Simulation summary

ZrC12 (space group Fm-3m) by PET-OMat-S (machine-learned potential) -> volume of the unit cell (Z = 4) 377.1 Å³, volume per atom 7.253 Å³
CaCdZrTiO6 (space group P4_2) by r2SCAN -> volume of the unit cell 478.8 Å³, number of formula units Z 4
Cu16Zn6Si7 (space group Fm-3m) by r2SCAN -> volume of the conventional unit cell (116 atoms) 1488 Å³
Y2RhPd (space group Fm-3m) by SevenNet-0 (machine-learned potential) -> unit cell volume (Z = 4) 338.0 Å³